First-principles data

WPo3O9 (R-3, no. 148)
functional: r²SCAN
total magnetic moment per atom: 0.00 Bohr magnetons per atom